DFT results

Crystal  Space group  Functional  Result
BaPtInSn2  Imm2, No. 44  rev-vdW-DF2  volume of the conventional unit cell (10 atoms) 282.4 Å³
Th2TiNbSb2  Immm, No. 71  r2SCAN meta-GGA  volume of the conventional unit cell (Z = 2) 304.2 Å³
Sc4PdHg  P4/mmm, No. 123  r2SCAN meta-GGA  unit cell volume (Z = 1) 129.6 Å³
PbF2  P-62m  r2SCAN+rVV10  unit cell volume (9 atoms) 137.7 Å³; volume per atom 15.30 Å³
Pt3CoSi4  P21/m, No. 11  TPSS  volume of the conventional unit cell 225.9 Å³; number of atoms in the cell 16
Zn2S  Pa-3  HSE06 hybrid DFT  volume of the unit cell (Z = 4) 233.9 Å³; volume per atom 19.49 Å³
TiNbGe2  Pmm2, No. 25  WC  unit cell volume (4 atoms) 65.38 Å³
KNaCoO3  P21, No. 4  r2SCAN+U  unit-cell volume (12 atoms) 192.1 Å³
ZrCu4Mg  F-43m, No. 216  DFT-LDA  cell volume V (24 atoms) 326.5 Å³
PtPd5  C2/m  PET-MAD-S 1.6 (machine-learned potential)  conventional cell volume 179.3 Å³; number of atoms in the cell 12
BeSe2  Pa-3, No. 205  DFT (PBEsol)  volume of the unit cell (12 atoms) 201.7 Å³; volume per atom 16.81 Å³
SnSi4CGe4  R3m, No. 160  DFT (PBEsol)  unit-cell volume (hexagonal axes, Z = 3) 608.2 Å³